Simulation summary

## LaTi(PO4)2 (C2, No. 5)
r2SCAN+U results
K/μ: 1.84
longitudinal sound velocity vL: 6.10 km/s
shear sound velocity: 3.42 km/s
average speed of sound: 3.81 km/s
Debye temp.: 484 K
minimum phonon thermal conductivity: 1.3 W m-1 K-1